Computed values

Within DFT-r2SCAN, SrNb2O6 (space group P63/mcm) (remark: has imaginary modes) is found to have an electronic dielectric constant of 4.10, an optical refractive index of 2.03, a birefringence δ of 0.379, a sub-gap reflectivity R of 0.115, a high-frequency polarizability α∞ of 15.8 Å³ per formula unit and a maximum polar LO phonon wavenumber of 736 1/cm.